First-principles data

We ran PBE on FeV2Si6 in C222 and found that its magnetic moment is 0.00 μB per formula unit.